Computed values

We ran GGA-PBE on orthorhombic barium strontium copper oxide (BaSrCuO$_3$) (space group Pmmn) and found that its volume of the conventional unit cell is 194.4 Å³ and its number of formula units Z is 2.

When orthorhombic rubidium beryllium bromide (RbBeBr$_3$) (space group Cmc2$_1$) is calculated with r²SCAN, the cell volume V is 636.4 Å³ and the number of formula units Z is 4.

We ran r²SCAN on tetragonal VTa$_8$ intermetallic (space group I4/mmm) and found that its cell volume (18 atoms) is 316.3 Å³ and its volume per atom is 17.57 Å³.

When hexagonal CuCNSe (space group P6$_3$mc) is calculated with MACE-MPA-0 (machine-learned potential), the volume of the unit cell is 158.5 Å³ and the number of atoms in the cell is 8.

We ran PET-OMat-S (machine-learned potential) on tetragonal MnFe$_4$Pt$_{15}$ intermetallic (space group P4/mmm) and found that its unit cell volume (Z = 1) is 299.1 Å³ and its volume per atom is 14.95 Å³.

We ran DFT-LDA on hexagonal HfTiCSb (space group P6$_3$mc) and found that its cell volume (Z = 2) is 123.6 Å³ and its volume per atom is 15.45 Å³.

We ran r²SCAN+rVV10 on orthorhombic Cu$_2$CdGeS$_4$ and found that its unit cell volume is 312.5 Å³ and its number of atoms in the cell is 16.

We ran GGA-PBE on α-cristobalite SiO2 (space group P41212) and found that its unit cell volume (12 atoms) is 183.1 Å³.

When zinc-blende Sn$_{0.5}$Ge$_{0.5}$ is calculated with GGA-PBEsol, the cell volume V (8 atoms) is 228.2 Å³ and the volume per atom is 28.52 Å³.

We ran GGA-PBEsol on cubic TiNi$_2$Sn intermetallic (space group Fm-3m) and found that its unit cell volume (16 atoms) is 220.3 Å³.

We ran MACE-MPA-0 (machine-learned potential) on NaCl-type TmN and found that its unit cell volume is 110.9 Å³ and its number of formula units Z is 4.

We ran r²SCAN+rVV10 on orthorhombic PtAt$_2$Br$_2$ (space group Cmmm) and found that its unit cell volume (10 atoms) is 313.0 Å³.

We ran r²SCAN on trigonal indium gallium antimonide (InGa$_5$Sb$_6$) (space group P3m1) and found that its volume of the conventional unit cell (12 atoms) is 358.3 Å³.

We ran GGA-PBEsol on hexagonal lanthanum indium gallium nitride (La$_4$InGaN$_2$) (space group P-6m2) and found that its volume of the unit cell is 190.6 Å³ and its number of formula units Z is 1.

We ran r²SCAN+D3(BJ) on C3H6O (space group P21/c) and found that its cell volume (40 atoms) is 326.4 Å³.

We ran GGA-PBEsol on tetragonal tin oxide (SnO$_2$) (space group I-4) and found that its cell volume V (Z = 8) is 551.4 Å³.

When cubic tantalum zirconium carbide (TaZr$_3$C$_4$) (space group Pm-3m) is calculated with r²SCAN+SOC, the unit cell volume (8 atoms) is 99.85 Å³.

When rhombohedral GePbCSn (space group R3m) is calculated with DFT-LDA, the unit cell volume (hexagonal axes, Z = 3) is 264.4 Å³ and the volume per atom is 22.03 Å³.

When IrN2 (space group P21/c) is calculated with r²SCAN+rVV10, the unit cell volume is 109.2 Å³ and the number of atoms in the cell is 12.

When orthorhombic Ti$_3$W$_2$Re$_3$ intermetallic (space group Immm) is calculated with r²SCAN, the unit cell volume (Z = 2) is 244.2 Å³.

When orthorhombic lithium niobium sulfide (LiNb$_2$S$_4$) (space group Pnnm) is calculated with r²SCAN+rVV10, the unit cell volume (Z = 2) is 248.6 Å³.

We ran HSE on orthorhombic Cs$_4$Ca$_2$Cl$_4$IBr$_3$ (space group Amm2) and found that its volume of the unit cell is 1106 Å³, its number of formula units Z is 2 and its volume per atom is 39.50 Å³.

We ran rVV10 on rhombohedral GeSe (space group R3m) and found that its unit cell volume (hexagonal axes, Z = 3) is 148.0 Å³.

When CsCl-type AuMg is calculated with PET-OMat-S (machine-learned potential), the unit-cell volume is 36.09 Å³ and the number of atoms in the cell is 2.